compound; symmetry; theory; result
Y3ScZn8; R3m; r²SCAN; "absorption cross section per unit volume of a small sphere in water from 400 to 700 nm 24 μm²/μm³; absorption cross section per unit volume of a small sphere in water from 700 to 1350 nm 4.2 μm²/μm³"
Sc3PTe2; C2/c; r²SCAN; ρλ along the worst axis 33.6 ×10⁻¹⁶ Ω m²